Simulation summary

| crystal | space group | case | functional | remark | result |
|---|---|---|---|---|---|
| La7Ta3W4O30 | P-1 | - | r²SCAN | - | B/G 2.07; v_l 5.17 km s⁻¹; shear sound velocity 2.80 km s⁻¹; Debye velocity 3.12 km s⁻¹; Θ_D 393 K; glass limit of κ_lat 1.1 W m⁻¹ K⁻¹ |
| Cs2TlScCl6 | P4/mmm | - | r²SCAN | - | average DOS within approximately ±0.2 eV of the Fermi level 0.170 states/eV per atom |
| CrPdAs | Pnma | (001) surface plane, 3.8 Å thin film | PBEsol+SOC | - | average DOS within approximately ±0.2 eV of the Fermi level 0.763 states/eV per atom; maximum spin magnetic moment on a single atom 3.311 μB; largest orbital moment magnitude on any atom 0.023 μB |
| ottemannite (Sn2S3) | Pnma | uniaxial [010] strain of +0.5% | HSE | - | frequency of the lowest Γ-point optical mode (negative values denote imaginary frequencies) 22.92 cm⁻¹ |
| Y2AgAuO4 | P-6m2 | - | r²SCAN | signs depend on the cell's orientation | piezoelectric stress coefficient e22 0.07 C m⁻² |
| Zn3Sn on amorphous SiO2 | - | - | r2SCAN with HSE06 band edges | a learned potential made the glass; doubtful | Schottky barrier height for holes 4.948 eV |
| Pb2PtO6 | Pnnm | - | r²SCAN | - | B/G 2.22; v_l 4.23 km s⁻¹; shear sound velocity 2.24 km s⁻¹; Debye velocity 2.51 km s⁻¹; Θ_D 310 K; glass limit of κ_lat 0.84 W m⁻¹ K⁻¹ |
| Ba2AlTaO6 | R-3m | evaluated at temperature T = 600 K | r²SCAN | - | ω at 50% κ_ph accumulation (100 nm grains) 65 cm⁻¹; ω at 90% κ_ph accumulation (100 nm grains) 312 cm⁻¹ |
| YCo2Ge2 | I4/mmm | ε_biax = +1.5% in the (001) plane | r²SCAN | without LO-TO splitting | top zone-centre optical mode 293 cm⁻¹ |
| Na2ZnGe2S6 | Cc | evaluated at temperature T = 300 K | r²SCAN | - | ω at 50% κ_ph accumulation (100 nm grains) 32 cm⁻¹; ω at 90% κ_ph accumulation (100 nm grains) 147 cm⁻¹ |
| amorphous Al0.9In0.1O1.5 on GaN | - | - | r2SCAN with hybrid band edges | a learned potential made the glass; this method failed a lab check: barrier for electrons | electron tunneling barrier 1.35 eV |
| LiCuGa2Se4 | I-42m | uniaxial [100] strain of +0.5% | GGA-PBEsol | - | cell volume per atom 22.0 Å3/atom |